DFT results

* Cu2ZrTe3 (C2/m, monoclinic): r2SCAN with spin–orbit coupling (remark: The undoped crystal's own electrons and holes change the coefficient by 10 μV/K or more up to 10¹⁹ per cm³ at 300 K, up to 10²⁰ at 600 K and up to 10²⁰ at 900 K, and the second set's often at heavier doping and lower temperature too. Those values, of which some even have their sign reversed, hang on the overlap, and on giving electrons and holes the same relaxation time. r2SCAN can close a real gap. HSE06 gives these bands a gap of 0.19 eV) undoped σ/τ along the least conducting axis at 300 K 1.5 ×10¹⁸ per Ω m s, undoped σ/τ along the least conducting axis at 600 K 2.5 ×10¹⁸ per Ω m s, undoped σ/τ along the least conducting axis at 900 K 3.7 ×10¹⁸ per Ω m s
* Li2TaO3 (C2/m, monoclinic): r2SCAN with spin–orbit coupling (remark: The undoped crystal's own electrons and holes change the coefficient by 10 μV/K or more up to 10¹⁸ per cm³ at 600 K and up to 10¹⁹ at 900 K, and the second set's often at heavier doping and lower temperature too. Those values hang on the gap, and on giving electrons and holes the same relaxation time. r2SCAN usually makes a gap too narrow. HSE06 gives these bands a gap of 1.46 eV) intrinsic electrical conductivity in the most conductive direction divided by the relaxation time at 600 K 0.017 ×10¹⁸ per Ω m s, intrinsic electrical conductivity in the most conductive direction divided by the relaxation time at 900 K 0.26 ×10¹⁸ per Ω m s, σ/τ (no doping, second principal direction, T = 600 K) 0.012 ×10¹⁸ per Ω m s, σ/τ (no doping, second principal direction, T = 900 K) 0.18 ×10¹⁸ per Ω m s, undoped σ/τ along the least conducting axis at 600 K 0.0099 ×10¹⁸ per Ω m s, undoped σ/τ along the least conducting axis at 900 K 0.15 ×10¹⁸ per Ω m s
* ZnGaAlTe3Se (P1, triclinic): HSE06 with spin–orbit coupling intrinsic electrical conductivity in the most conductive direction divided by the relaxation time at 900 K 3.7e-05 ×10¹⁸ per Ω m s, σ/τ (no doping, second principal direction, T = 900 K) 3.4e-05 ×10¹⁸ per Ω m s, undoped σ/τ along the least conducting axis at 900 K 1.7e-05 ×10¹⁸ per Ω m s
* Tl2PbZrSe4 (C2/c, monoclinic): HSE06 with spin–orbit coupling intrinsic electrical conductivity in the most conductive direction divided by the relaxation time at 600 K 0.0012 ×10¹⁸ per Ω m s, intrinsic electrical conductivity in the most conductive direction divided by the relaxation time at 900 K 0.032 ×10¹⁸ per Ω m s, σ/τ (no doping, second principal direction, T = 600 K) 0.00072 ×10¹⁸ per Ω m s, σ/τ (no doping, second principal direction, T = 900 K) 0.018 ×10¹⁸ per Ω m s, undoped σ/τ along the least conducting axis at 600 K 0.00068 ×10¹⁸ per Ω m s, undoped σ/τ along the least conducting axis at 900 K 0.018 ×10¹⁸ per Ω m s
* BeSiAsP (I212121, orthorhombic): r2SCAN with spin–orbit coupling intrinsic σ/τ at 600 K 9.6e-05 ×10¹⁸ per Ω m s, intrinsic σ/τ at 900 K 0.0072 ×10¹⁸ per Ω m s
* YNbPd2Sn2 (Pmn21, orthorhombic): HSE06 with spin–orbit coupling a-axis electrical conductivity per relaxation time σ/τ of the undoped material at 300 K 3.4e-05 ×10¹⁸ per Ω m s, a-axis electrical conductivity per relaxation time σ/τ of the undoped material at 600 K 0.030 ×10¹⁸ per Ω m s, a-axis electrical conductivity per relaxation time σ/τ of the undoped material at 900 K 0.39 ×10¹⁸ per Ω m s, intrinsic σ/τ along b at 300 K 4.9e-05 ×10¹⁸ per Ω m s, intrinsic σ/τ along b at 600 K 0.023 ×10¹⁸ per Ω m s, intrinsic σ/τ along b at 900 K 0.23 ×10¹⁸ per Ω m s
* BaYAgSe3 (Cmcm): r2SCAN with spin–orbit coupling intrinsic σ/τ at 900 K 0.00029 ×10¹⁸ per Ω m s
* AgScSeS (R3m): HSE06 with spin–orbit coupling intrinsic σ/τ at 900 K 0.00010 ×10¹⁸ per Ω m s
* RuSbAs (Pmn21, orthorhombic): r2SCAN with spin–orbit coupling (remark: The undoped crystal's own electrons and holes change the coefficient by 10 μV/K or more up to 10¹⁹ per cm³ at 600 K and up to 10²⁰ at 900 K, and the second set's often at heavier doping and lower temperature too. Those values hang on the gap, and on giving electrons and holes the same relaxation time. r2SCAN usually makes a gap too narrow. HSE06 gives these bands a gap of 0.72 eV) intrinsic σ/τ at 300 K 0.0021 ×10¹⁸ per Ω m s, intrinsic σ/τ at 600 K 0.27 ×10¹⁸ per Ω m s, intrinsic σ/τ at 900 K 1.9 ×10¹⁸ per Ω m s
* Y2GeTaN5 (Cmc21, orthorhombic): r2SCAN with spin–orbit coupling (remark: The undoped crystal's own electrons and holes change the coefficient by 10 μV/K or more up to 10¹⁸ per cm³ at 600 K and up to 10¹⁹ at 900 K, and the second set's often at heavier doping and lower temperature too. Those values, of which some even have their sign reversed, hang on the gap, and on giving electrons and holes the same relaxation time. r2SCAN usually makes a gap too narrow. HSE06 gives these bands a gap of 1.14 eV) intrinsic σ/τ at 300 K 8.3e-06 ×10¹⁸ per Ω m s, intrinsic σ/τ at 600 K 0.010 ×10¹⁸ per Ω m s, intrinsic σ/τ at 900 K 0.14 ×10¹⁸ per Ω m s
* Hf3N4 (C2/m): r2SCAN with spin–orbit coupling (remark: The undoped crystal's own electrons and holes change the coefficient by 10 μV/K or more up to 10¹⁸ per cm³ at 900 K, and the second set's often at heavier doping and lower temperature too. Those values hang on the gap, and on giving electrons and holes the same relaxation time. r2SCAN usually makes a gap too narrow. HSE06 gives these bands a gap of 1.88 eV) intrinsic electrical conductivity in the most conductive direction divided by the relaxation time at 900 K 0.0072 ×10¹⁸ per Ω m s, σ/τ (no doping, second principal direction, T = 900 K) 0.0040 ×10¹⁸ per Ω m s, undoped σ/τ along the least conducting axis at 900 K 0.0019 ×10¹⁸ per Ω m s
* Ag2CdSiTe3Se (Cm, monoclinic): r2SCAN with spin–orbit coupling (remark: The undoped crystal's own electrons and holes change the coefficient by 10 μV/K or more up to 10¹⁸ per cm³ at 600 K and up to 10¹⁹ at 900 K, and the second set's often at heavier doping and lower temperature too. Those values hang on the gap, and on giving electrons and holes the same relaxation time. r2SCAN usually makes a gap too narrow. HSE06 gives these bands a gap of 1.01 eV) intrinsic electrical conductivity in the most conductive direction divided by the relaxation time at 300 K 1.2e-05 ×10¹⁸ per Ω m s, intrinsic electrical conductivity in the most conductive direction divided by the relaxation time at 600 K 0.012 ×10¹⁸ per Ω m s, intrinsic electrical conductivity in the most conductive direction divided by the relaxation time at 900 K 0.17 ×10¹⁸ per Ω m s, σ/τ (no doping, second principal direction, T = 300 K) 8.1e-06 ×10¹⁸ per Ω m s, σ/τ (no doping, second principal direction, T = 600 K) 0.0091 ×10¹⁸ per Ω m s, σ/τ (no doping, second principal direction, T = 900 K) 0.12 ×10¹⁸ per Ω m s
* HfGeTe (P4/nmm): HSE06 with spin–orbit coupling intrinsic σ/τ at 300 K 280 ×10¹⁸ per Ω m s, intrinsic σ/τ at 600 K 280 ×10¹⁸ per Ω m s, intrinsic σ/τ at 900 K 280 ×10¹⁸ per Ω m s
* antimony pentoxide (C2/c, monoclinic): r2SCAN with spin–orbit coupling (remark: The undoped crystal's own electrons and holes change the coefficient by 10 μV/K or more up to 10¹⁸ per cm³ at 900 K, and the second set's often at heavier doping and lower temperature too. Those values hang on the gap, and on giving electrons and holes the same relaxation time. r2SCAN usually makes a gap too narrow. HSE06 gives these bands a gap of 2.34 eV) intrinsic σ/τ at 900 K 0.0040 ×10¹⁸ per Ω m s
* AgCu2TaSe4 (P-42m): r2SCAN with spin–orbit coupling intrinsic σ/τ at 900 K 0.00028 ×10¹⁸ per Ω m s
* Ge7Si9 (P1, triclinic): HSE06 with spin–orbit coupling intrinsic electrical conductivity in the most conductive direction divided by the relaxation time at 600 K 0.00058 ×10¹⁸ per Ω m s, intrinsic electrical conductivity in the most conductive direction divided by the relaxation time at 900 K 0.029 ×10¹⁸ per Ω m s, σ/τ (no doping, second principal direction, T = 600 K) 0.00058 ×10¹⁸ per Ω m s, σ/τ (no doping, second principal direction, T = 900 K) 0.028 ×10¹⁸ per Ω m s, undoped σ/τ along the least conducting axis at 600 K 0.00051 ×10¹⁸ per Ω m s, undoped σ/τ along the least conducting axis at 900 K 0.026 ×10¹⁸ per Ω m s
* LaCuSi (P63/mmc, hexagonal): r2SCAN with spin–orbit coupling (remark: The undoped crystal's own electrons and holes change the coefficient by 10 μV/K or more up to 10²¹ per cm³ at 300 K, up to 10²¹ at 600 K and up to 10²¹ at 900 K, and the second set's often at heavier doping and lower temperature too. Those values, of which some even have their sign reversed, hang on the overlap, and on giving electrons and holes the same relaxation time. r2SCAN can close a real gap. HSE06 gives these bands no gap) a-axis electrical conductivity per relaxation time σ/τ of the undoped material at 300 K 150 ×10¹⁸ per Ω m s, a-axis electrical conductivity per relaxation time σ/τ of the undoped material at 600 K 150 ×10¹⁸ per Ω m s, a-axis electrical conductivity per relaxation time σ/τ of the undoped material at 900 K 160 ×10¹⁸ per Ω m s, intrinsic c-axis conductivity normalised by the relaxation time τ at 300 K 39 ×10¹⁸ per Ω m s, intrinsic c-axis conductivity normalised by the relaxation time τ at 600 K 37 ×10¹⁸ per Ω m s, intrinsic c-axis conductivity normalised by the relaxation time τ at 900 K 36 ×10¹⁸ per Ω m s
* BaZnZr2N4 (Cmcm, orthorhombic): HSE06 with spin–orbit coupling a-axis electrical conductivity per relaxation time σ/τ of the undoped material at 900 K 0.0016 ×10¹⁸ per Ω m s, intrinsic σ/τ along b at 900 K 0.00058 ×10¹⁸ per Ω m s, intrinsic c-axis conductivity normalised by the relaxation time τ at 900 K 0.00052 ×10¹⁸ per Ω m s
* BiSbTe3 (R3m, rhombohedral): HSE06 with spin–orbit coupling a-axis electrical conductivity per relaxation time σ/τ of the undoped material at 300 K 0.63 ×10¹⁸ per Ω m s, a-axis electrical conductivity per relaxation time σ/τ of the undoped material at 600 K 3.7 ×10¹⁸ per Ω m s, a-axis electrical conductivity per relaxation time σ/τ of the undoped material at 900 K 8.4 ×10¹⁸ per Ω m s, intrinsic c-axis conductivity normalised by the relaxation time τ at 300 K 0.17 ×10¹⁸ per Ω m s, intrinsic c-axis conductivity normalised by the relaxation time τ at 600 K 1.0 ×10¹⁸ per Ω m s, intrinsic c-axis conductivity normalised by the relaxation time τ at 900 K 2.4 ×10¹⁸ per Ω m s
* AgHg2InS4 (Cm, monoclinic): r2SCAN with spin–orbit coupling (remark: The undoped crystal's own electrons and holes change the coefficient by 10 μV/K or more up to 10¹⁹ per cm³ at 300 K, up to 10²⁰ at 600 K and up to 10²⁰ at 900 K, and the second set's often at heavier doping and lower temperature too. Those values, of which some even have their sign reversed, hang on the gap, and on giving electrons and holes the same relaxation time. r2SCAN usually makes a gap too narrow. HSE06 gives these bands a gap of 0.68 eV) intrinsic σ/τ at 300 K 0.29 ×10¹⁸ per Ω m s, intrinsic σ/τ at 600 K 1.3 ×10¹⁸ per Ω m s, intrinsic σ/τ at 900 K 2.7 ×10¹⁸ per Ω m s
* BaAuSe3 (P21/m, monoclinic): r2SCAN with spin–orbit coupling (remark: The undoped crystal's own electrons and holes change the coefficient by 10 μV/K or more up to 10²¹ per cm³ at 300 K, up to 10²¹ at 600 K and up to 10²¹ at 900 K, and the second set's often at heavier doping and lower temperature too. Those values, of which some even have their sign reversed, hang on the overlap, and on giving electrons and holes the same relaxation time. r2SCAN can close a real gap. HSE06 gives these bands no gap) intrinsic electrical conductivity in the most conductive direction divided by the relaxation time at 300 K 570 ×10¹⁸ per Ω m s, intrinsic electrical conductivity in the most conductive direction divided by the relaxation time at 600 K 570 ×10¹⁸ per Ω m s, intrinsic electrical conductivity in the most conductive direction divided by the relaxation time at 900 K 570 ×10¹⁸ per Ω m s, σ/τ (no doping, second principal direction, T = 300 K) 1.5 ×10¹⁸ per Ω m s, σ/τ (no doping, second principal direction, T = 600 K) 1.5 ×10¹⁸ per Ω m s, σ/τ (no doping, second principal direction, T = 900 K) 1.6 ×10¹⁸ per Ω m s
* Heusler Fe2TiSi: r2SCAN with spin–orbit coupling (remark: The undoped crystal's own electrons and holes change the coefficient by 10 μV/K or more up to 10¹⁸ per cm³ at 600 K and up to 10¹⁹ at 900 K, and the second set's often at heavier doping and lower temperature too. Those values hang on the gap, and on giving electrons and holes the same relaxation time) intrinsic σ/τ at 600 K 0.012 ×10¹⁸ per Ω m s, intrinsic σ/τ at 900 K 0.24 ×10¹⁸ per Ω m s
* Sr3Al2P4 (C2/c, monoclinic): HSE06 with spin–orbit coupling intrinsic electrical conductivity in the most conductive direction divided by the relaxation time at 900 K 3.9e-05 ×10¹⁸ per Ω m s, σ/τ (no doping, second principal direction, T = 900 K) 1.7e-05 ×10¹⁸ per Ω m s, undoped σ/τ along the least conducting axis at 900 K 1.1e-05 ×10¹⁸ per Ω m s
* Cu2ZnGeTe2S2 (C2, monoclinic): r2SCAN with spin–orbit coupling (remark: The undoped crystal's own electrons and holes change the coefficient by 10 μV/K or more up to 10¹⁹ per cm³ at 600 K and up to 10²⁰ at 900 K, and the second set's often at heavier doping and lower temperature too. Those values, of which some even have their sign reversed, hang on the gap, and on giving electrons and holes the same relaxation time. r2SCAN usually makes a gap too narrow. HSE06 gives these bands a gap of 0.93 eV) undoped σ/τ along the least conducting axis at 300 K 0.0020 ×10¹⁸ per Ω m s, undoped σ/τ along the least conducting axis at 600 K 0.17 ×10¹⁸ per Ω m s, undoped σ/τ along the least conducting axis at 900 K 0.96 ×10¹⁸ per Ω m s
* rhodium sulfate (R-3, rhombohedral): r2SCAN with spin–orbit coupling (remark: The holes are so heavy that they may hop rather than move in bands, which the calculation assumes) intrinsic σ/τ at 900 K 3.3e-05 ×10¹⁸ per Ω m s
* roquesite (copper indium sulfide): HSE06 with spin–orbit coupling a-axis electrical conductivity per relaxation time σ/τ of the undoped material at 900 K 0.0051 ×10¹⁸ per Ω m s, intrinsic c-axis conductivity normalised by the relaxation time τ at 900 K 0.0047 ×10¹⁸ per Ω m s
* BiInTe3 (P21/m, monoclinic): r2SCAN with spin–orbit coupling (remark: The undoped crystal's own electrons and holes change the coefficient by 10 μV/K or more up to 10¹⁹ per cm³ at 300 K, up to 10²⁰ at 600 K and up to 10²⁰ at 900 K, and the second set's often at heavier doping and lower temperature too. Those values, of which some even have their sign reversed, hang on the gap, and on giving electrons and holes the same relaxation time. r2SCAN usually makes a gap too narrow. HSE06 gives these bands a gap of 0.24 eV) undoped σ/τ along the least conducting axis at 300 K 0.029 ×10¹⁸ per Ω m s, undoped σ/τ along the least conducting axis at 600 K 0.18 ×10¹⁸ per Ω m s, undoped σ/τ along the least conducting axis at 900 K 0.31 ×10¹⁸ per Ω m s
* CdI2-type tin diselenide: HSE06 with spin–orbit coupling a-axis electrical conductivity per relaxation time σ/τ of the undoped material at 600 K 0.00021 ×10¹⁸ per Ω m s, a-axis electrical conductivity per relaxation time σ/τ of the undoped material at 900 K 0.019 ×10¹⁸ per Ω m s, intrinsic c-axis conductivity normalised by the relaxation time τ at 600 K 0.00013 ×10¹⁸ per Ω m s, intrinsic c-axis conductivity normalised by the relaxation time τ at 900 K 0.011 ×10¹⁸ per Ω m s
* BaAu2SnS4 (I222, orthorhombic): r2SCAN with spin–orbit coupling (remark: The undoped crystal's own electrons and holes change the coefficient by 10 μV/K or more up to 10¹⁸ per cm³ at 900 K, and the second set's often at heavier doping and lower temperature too. Those values hang on the gap, and on giving electrons and holes the same relaxation time. r2SCAN usually makes a gap too narrow. HSE06 gives these bands a gap of 1.46 eV) a-axis electrical conductivity per relaxation time σ/τ of the undoped material at 600 K 0.00019 ×10¹⁸ per Ω m s, a-axis electrical conductivity per relaxation time σ/τ of the undoped material at 900 K 0.0082 ×10¹⁸ per Ω m s, intrinsic σ/τ along b at 600 K 0.00025 ×10¹⁸ per Ω m s, intrinsic σ/τ along b at 900 K 0.011 ×10¹⁸ per Ω m s, intrinsic c-axis conductivity normalised by the relaxation time τ at 600 K 0.00020 ×10¹⁸ per Ω m s, intrinsic c-axis conductivity normalised by the relaxation time τ at 900 K 0.0086 ×10¹⁸ per Ω m s
* ThReB4 (Cmmm): HSE06 with spin–orbit coupling a-axis electrical conductivity per relaxation time σ/τ of the undoped material at 300 K 260 ×10¹⁸ per Ω m s, a-axis electrical conductivity per relaxation time σ/τ of the undoped material at 600 K 250 ×10¹⁸ per Ω m s, a-axis electrical conductivity per relaxation time σ/τ of the undoped material at 900 K 250 ×10¹⁸ per Ω m s, intrinsic σ/τ along b at 300 K 130 ×10¹⁸ per Ω m s, intrinsic σ/τ along b at 600 K 130 ×10¹⁸ per Ω m s, intrinsic σ/τ along b at 900 K 130 ×10¹⁸ per Ω m s
* indium(III) selenide (P-3m1, trigonal): HSE06 with spin–orbit coupling a-axis electrical conductivity per relaxation time σ/τ of the undoped material at 600 K 0.064 ×10¹⁸ per Ω m s, a-axis electrical conductivity per relaxation time σ/τ of the undoped material at 900 K 0.77 ×10¹⁸ per Ω m s, intrinsic c-axis conductivity normalised by the relaxation time τ at 600 K 0.068 ×10¹⁸ per Ω m s, intrinsic c-axis conductivity normalised by the relaxation time τ at 900 K 0.75 ×10¹⁸ per Ω m s
* Ba4AgSb3O12 (Im-3m, cubic): r2SCAN with spin–orbit coupling (remark: The undoped crystal's own electrons and holes change the coefficient by 10 μV/K or more up to 10¹⁹ per cm³ at 600 K and up to 10²⁰ at 900 K, and the second set's often at heavier doping and lower temperature too. Those values, of which some even have their sign reversed, hang on the gap, and on giving electrons and holes the same relaxation time. r2SCAN usually makes a gap too narrow. HSE06 gives these bands a gap of 1.23 eV) intrinsic σ/τ at 300 K 0.0010 ×10¹⁸ per Ω m s, intrinsic σ/τ at 600 K 0.14 ×10¹⁸ per Ω m s, intrinsic σ/τ at 900 K 0.91 ×10¹⁸ per Ω m s